trigonal NbSr₂Li₃P₄ (space group No. 164) / r2SCAN / cell volume V 445.6 Å³ / number of atoms in the cell 20
tetragonal AlLaGe (space group No. 109) / PBE / unit-cell volume 284.0 Å³ / number of formula units Z 4 / volume per atom 23.67 Å³
monoclinic K₂SiO₃ (space group No. 14) / PBE+D3 / unit cell volume (Z = 12) 1205 Å³
trigonal CaBa₂S₃ (space group No. 164) / PBEsol / conventional cell volume 171.1 Å³ / number of atoms in the cell 6
tetragonal InSc₂N₃ (space group No. 139) / r2SCAN / volume of the conventional unit cell 141.8 Å³ / number of formula units Z 2
monoclinic Sn₂ZrS₅Se (space group No. 8) / SCAN+rVV10 / volume of the unit cell (Z = 2) 428.8 Å³ / volume per atom 23.82 Å³
tetragonal Ta₂TiO₄N₂ (space group No. 136) / r2SCAN / unit cell volume (Z = 2) 204.5 Å³ / volume per atom 11.36 Å³
rhombohedral NiCl₂O₈ (space group No. 148) / r2SCAN+rVV10 / unit cell volume (hexagonal axes, Z = 3) 405.9 Å³
orthorhombic VBaS₃ (space group No. 20) / PBEsol / cell volume V 416.0 Å³ / number of formula units Z 4
Na3YBr6 (space group P-31c) / r2SCAN+rVV10 / cell volume V 607.2 Å³ / number of formula units Z 2 / volume per atom 30.36 Å³
C-type Gd₂O₃ / rigid-ion Morse (force field) / unit cell volume 1261 Å³ / number of atoms in the cell 80
rhombohedral SiGe (space group No. 160) / Tersoff (force field) / cell volume (hexagonal axes) 893.5 Å³ / number of formula units Z 21 / volume per atom 21.27 Å³
cubic TiBaO₃ / PW91 / volume of the conventional unit cell (Z = 1) 65.54 Å³ / volume per atom 13.11 Å³
cubic AuScGe (space group No. 216) / MS2 / conventional cell volume (Z = 4) 240.1 Å³
tetragonal Co₅Hf₄Mg (space group No. 123) / r2SCAN / unit-cell volume (Z = 1) 149.8 Å³ / volume per atom 14.98 Å³
hexagonal CuTe (space group No. 194) / PET-MAD-S 1.6 (machine-learned potential) / conventional cell volume (Z = 6) 300.1 Å³ / volume per atom 25.01 Å³